Calculated properties

Co2Pt2GeSi in P4mm by r²SCAN => occupation n_3d per Co atom 8.0, band center ε_3d − E_F of occupied Co states -2.09 eV, occupation n_5d per Pt atom 9.0, band center ε_5d − E_F of occupied Pt states -3.95 eV, occupation n_4s per Ge atom 1.4, band center ε_4s − E_F of occupied Ge states -10.07 eV
TiCrRuSi in F-43m, double counting: fixed, bands: r2scan, kelvin: 600 by r2SCAN+DMFT at 600 K with a fixed double counting, paramagnetic => charge gap of the paramagnetic DMFT solution 0.0 eV, largest persistent on-site moment along one axis in the paramagnetic DMFT solution 1.73 Bohr magnetons, maximum root-mean-square z component of the instantaneous local moment in DMFT 2.45 Bohr magnetons
Y3Ni13B2 in P6/mmm by r²SCAN => rigidity modulus 82.6 GPa, modulus of elasticity in tension 213 GPa, Poisson coefficient 0.29, ρ 7.74 g cm⁻³, bulk modulus 169 GPa, A_U 0.05
BaNiGa2 in R-3m by r²SCAN => ΔH_f -0.42 eV per atom
MgZr3O in Cmcm by r²SCAN => O quadrupolar coupling magnitude 0.743 MHz, highest nuclear quadrupole resonance frequency of oxygen 0.214 MHz
Ca2TmTaO6 in Imm2 by HSE => birefringence Δn (λ = 193 nm, HSE06 bands) 0.158, HSE06 refractive index at 193 nm 2.66
PbTcCl6 in C2/m by r2SCAN+rVV10 => mean Bader atomic volume of lead 25.6 Å^3, mean Bader atomic volume of technetium 12.3 Å^3, mean Bader atomic volume of chlorine 29.2 Å^3
CaPd4AlSn2 in R-3m by r²SCAN => shortest Pd–Al bond length 2.45 Å, shortest Pd–Sn bond length 2.64 Å, shortest Ca–Pd bond length 3.16 Å
Rb12Th6Se19 in Cm by r2SCAN+rVV10 => ρ 5.09 g cm⁻³, ΔE vs. competing phases 37 meV atom⁻¹, E_coh 4.43 eV per atom
ZnBeSe2 in P-4m2, at 300 K by r²SCAN => median mean free path (MFP) of heat-conducting phonons 110 nm, v_median of heat-carrying phonons 2.4 km/s, median phonon lifetime (heat-carrying modes) 41 ps
trigonal SrMg2Bi2(0001) covered by rhombohedral RbHoS2(0001) by r2SCAN+rVV10 with HSE06 band edges (remark: 4f levels left out) => conduction band offset ΔE_c (positive if lower in SrMg2Bi2) 2.86 eV
Ba3Ir2O9 in R-3c, at 600 K by r²SCAN => κ_L ∥ a (within one 100 nm grain) 1.0 W/m·K, phonon thermal conductivity in the b direction inside one 100 nm grain 1.0 W/m·K, κ_L along c in a single 100 nm grain 1.0 W/m·K